Fe2NiBr8 [C2/m, monoclinic] was studied in r2SCAN+U+rVV10, where its splitting between the top valence band and the next same-spin band equals 0.00 eV. Within r2SCAN, Co5Hf [P6/mmm, hexagonal] is found to have an abs. cross section per particle volume (small sphere in water, 400–700 nm) of 13 μm²/μm³ and an abs. cross section per particle volume (small sphere in water, 700–1350 nm) of 4.3 μm²/μm³. Within revPBE, chalcopyrite silver gallium sulfide is found to have a C33 of 67.4 GPa, a C44 of 26.8 GPa and a C66 of 30.4 GPa. In the lab, it shows a C33 of 75.8 GPa (chalcopyrite, Brillouin scattering), a C44 of 24.1 GPa (chalcopyrite, Brillouin scattering) and a C66 of 30.8 GPa (chalcopyrite, Brillouin scattering). Bi2ZnO4 [C2/m] was studied in r2SCAN, where its absolute value of eQV_zz/h at the zinc nucleus equals 27.6 MHz and its frequency of the uppermost Zn NQR line equals 7.94 MHz. Mg2CdZnSe4 [I-42m] was studied in r2SCAN, where its V/N equals 25.9 Å3/atom. AlMg2AgTe4(101) [I-42m, tetragonal] (top layer half a plane of Ag, then Te, from the bulk band edges) was studied in r2SCAN+rVV10, where its surface electron affinity equals 3.35 eV. C24H27N3O8SZn [P1, triclinic] was studied in r2SCAN+rVV10, where its Bader volume averaged over N sites equals 13.3 Å3, its Bader volume averaged over H sites equals 5.4 Å3, its Bader volume averaged over Zn sites equals 9.4 Å3, its Bader volume averaged over C sites equals 9.9 Å3, its Bader volume averaged over O sites equals 17.0 Å3 and its Bader volume averaged over S sites equals 5.6 Å3. Within PBEsol, SnSr2O2SeS [Cm, monoclinic] (+1% biaxial strain parallel to (100), zero out-of-plane strain) is found to have a lowest zone-center optical phonon frequency (negative if imaginary) of 80.86 cm-1, a direction-averaged optical dielectric constant of 5.640 and a static refractive index n(0) averaged over directions of 2.375. Within PET-OMat-S+D3(BJ) (machine-learned potential), Na2GeMoN4 [I-4, tetragonal] (under uniaxial strain of +1.6% in the [001] direction) is found to have an E_strained − E_unstrained of 0.673 meV atom⁻¹ and a uniaxial tensile stress (negative in compression) of 0.992 GPa. Within r2SCAN+rVV10, PrOI (001) covered by Pb (100), coincidence cell 2 (remark: this method failed a lab check: work of separation) is found to have a W_sep of 0.222 J/m^2. Within r2SCAN+U, CrAcO4 [I41/amd, tetragonal] is found to have an electron band mass of 3.30 mₑ. Within r2SCAN, Ag5Mg12La2 [R-3m, rhombohedral] is found to have an ε″ (interband, 3 eV) of 12 and an ε″ (interband, 5 eV) of 2.8. silver aluminum sulfide [R-3m, rhombohedral] was studied in r2SCAN, where its bulk modulus B equals 78 GPa. Within r2SCAN+rVV10, Ag3CsSeS [P3m1, trigonal] is found to have a V/N of 30.1 Å3/atom. Conduction-band electrons in lithium triniobate [C2/c, monoclinic] was studied in r2SCAN + spin-orbit coupling, where its 900 K Seebeck coefficient when doped to 1e+18 carriers per cubic centimeter equals -740 μV/K, its 900 K Seebeck coefficient when doped to 1e+19 carriers per cubic centimeter equals -542 μV/K, its 900 K Seebeck coefficient when doped to 1e+20 carriers per cubic centimeter equals -344 μV/K and its 900 K Seebeck coefficient when doped to 1e+21 carriers per cubic centimeter equals -150 μV/K. MnW2Ti(110) [F-43m, cubic] (6.5 Å thick) was studied in optB86b-vdW, where its density of states within about 0.2 eV of the Fermi energy equals 1.186 states/eV per atom, its spin polarization P close to the Fermi level equals -1.19 % and its largest single-site spin moment (m_max) equals 2.039 μ_B. Within r2SCAN, MgAu5Sb [P4/mmm] is found to have an absolute value of eQV_zz/h at the antimony nucleus of 114 MHz and a frequency of the uppermost Sb NQR line of 34.1 MHz. Within r2SCAN+rVV10 shifted to the HSE06 gap, C14H10CdN12S2 [P21/c, monoclinic] is found to have a refractive index at 589 nm at 6° to the c axis of 1.61, a refractive index at 589 nm nearly normal to the bc plane of 2.01 and a refractive index n along [010] at λ = 589 nm of 2.06. Within HSE06, the (101) surface of InO [I4/mmm] (ending in O over In, from the bulk band edges) is found to have a surface ionization potential of 5.52 eV. Within HSE06 + spin-orbit coupling, conduction-band electrons in germanium monoxide [Pbcm, orthorhombic] is found to have a 600 K Seebeck coefficient when doped to 1e+18 carriers per cubic centimeter of -618 μV/K, a 600 K Seebeck coefficient when doped to 1e+19 carriers per cubic centimeter of -421 μV/K, a 600 K Seebeck coefficient when doped to 1e+20 carriers per cubic centimeter of -230 μV/K and a 600 K Seebeck coefficient when doped to 1e+21 carriers per cubic centimeter of -87 μV/K. Ag2SbTe [Amm2] was studied in r2SCAN, where its EFG V_zz (Sb) equals 8.20 ×10²¹ V/m², its electric field gradient asymmetry η at the antimony nucleus equals 0.49, its absolute value of eQV_zz/h at the antimony nucleus equals 108 MHz, its frequency of the uppermost Sb NQR line equals 30.9 MHz, its EFG V_zz (Te) equals 29.3 ×10²¹ V/m² and its electric field gradient asymmetry η at the tellurium nucleus equals 0.35. Within r2SCAN+U, Cs3PuO4(OH)2·3H2O [C2/c, monoclinic] is found to have an energy above the convex hull of 0.0 meV atom⁻¹ and a density ρ of 4.58 g cm⁻³. Within HSE06+D3, a sheet of Mo2SSeTe2 [Cm] (3 layers) (remark: doubtful) is found to have a surface electron affinity of 4.08 eV. Within r2SCAN, ScNiGaN [P4/nmm] is found to have a colour parameter L* of 71, an a* of 1, a yellowness (b*) of 5 and a chroma C* of 5. A N dopant on an O site (NO) in SrBa2SeO6 [Fm-3m, cubic] was studied in r2SCAN with HSE06 band edges, where its zero-phonon line energy E_ZPL for capture of a hole by the defect with charge -1 equals 2.29 eV, its Franck-Condon shift d_FC for capture of a hole by a center of charge -1 equals 0.98 eV, its average phonon energy for hole capture in charge state -1 equals 51 meV, its lower bound on the Huang–Rhys factor S for hole capture in charge state -1 equals 19.2, its classical hole capture barrier (q = -1) equals 0.44 eV and its PL peak position for radiative hole capture by the -1 charge state equals 1.31 eV. Within r2SCAN, PdNi [Cmcm, orthorhombic] is found to have a Ni–Ni nearest-neighbor distance of 2.37 Å and a minimum nickel–palladium bond distance d_min of 2.57 Å. Within HSE06, dioxygen monofluoride [Cm, monoclinic] is found to have a calculated min. direct gap of 3.90 eV. Rh3HfH [Pm-3m, cubic] was studied in r2SCAN, where its minimum rhodium–hydrogen bond distance d_min equals 1.98 Å and its minimum hafnium–rhodium bond distance d_min equals 2.80 Å. Within PET-OMAD-S (machine-learned potential), CsRb4ICl4 [Imm2] is found to have a G_Hill of 6.75 GPa, an E_Hill of 17.43 GPa, a highest zone-center phonon frequency of the computed cell of 143.8 cm-1, an alloy formation enthalpy from the Immm parent compounds CsRb4I5 and CsRb4Cl5 of 14.40 meV atom⁻¹, an isotropic Poisson ratio (VRH) of 0.291 and a longitudinal wave speed c_L in a polycrystal of 2.687 km s⁻¹. CaLaY2Sb4 [P2/m] was studied in r2SCAN+rVV10, where its density of states at the Fermi level with spin-orbit coupling equals 0.40 per eV per atom. Within HSE06, a Se dopant on a Cl site (SeCl) in C11H16Cl3N5Pd [P-1, triclinic] (on the 2i (0.05, 0.89, 0.79) site) is found to have a trap level E_t − E_v (+/0) of 0.07 eV, a trap depth E_c − E_t (+/0) of 3.80 eV, a trap level E_t − E_v (0/-) of 2.23 eV and a trap depth E_c − E_t (0/-) of 1.63 eV. Within r2SCAN, Mg2ZnMoO6 [R3] (remark: signs depend on the cell's orientation) is found to have an electrooptic constant r33 of -20.7 pm/V, an electrooptic constant r13 of -5.84 pm/V, an electrooptic constant r51 of -5.36 pm/V, an electrooptic constant r11 of 1.11 pm/V, an electrooptic constant r22 of -1.07 pm/V and an electrooptic constant r41 of -0.06 pm/V.